According to r2SCAN meta-GGA, Th3P4-type Th3As4 has a ΔEf of -1.55 eV atom⁻¹. At the DFT (PBEsol) level, UAsS(100) (space group P4/nmm) (d_slab = 9.5 Å) shows a surface energy per unit area of 1.34 J/m². According to r2SCAN meta-GGA, AgAl3 (space group Pmmm) (remark: doubtful) has a ⟨vF⟩ of 11.98 10⁵ m/s. At the r2SCAN + spin-orbit coupling level, CuInTeS (space group I2_12_12_1) (remark: The undoped crystal's own electrons and holes change the coefficient by 10 μV/K or more up to 10¹⁸ per cm³ at 300 K, up to 10¹⁹ at 600 K and up to 10²⁰ at 900 K, and the second set's often at heavier doping and lower temperature too. Those values, of which some even have their sign reversed, hang on the gap, and on giving electrons and holes the same relaxation time. r2SCAN usually makes a gap too narrow. HSE06 gives these bands a gap of 0.71 eV) shows a S_undoped(300 K) with DOS scattering of -246 μV K⁻¹, a S_undoped(600 K) with DOS scattering of -123 μV K⁻¹ and a S_undoped(900 K) with DOS scattering of -85 μV K⁻¹. According to r2SCAN+rVV10, Rb2Se5 (space group P212121) has a calculated Kane energy EP of the lowest direct interband transition of 0.00 eV and a calculated optical absorption edge minus bandgap of 0.14 eV. At the r2SCAN meta-GGA level, strontium scandium rhodium oxide (Sr2ScRhO5) (space group Cmc2_1) shows a distance to the convex hull of 117 meV per atom, an E_coh of 5.68 eV atom⁻¹ and a density of 5.55 g/cm³. According to r2SCAN+U, barium copper rhodium fluoride (Ba2Cu2RhF12) (space group P-1) has a calculated minimum direct energy gap of 0.61 eV. According to HSE06 hybrid DFT, potassium lithium tin fluoride (KLi2SnF8) (space group P-1) has a magnitude of the largest F magnetic moment within atomic spheres of 0.48 μB.